Simulation summary

HfTiZrNi4Si4 (Imm2) / vdW-DF2 / unit cell volume (Z = 2) 321.5 Å³ / volume per atom 14.61 Å³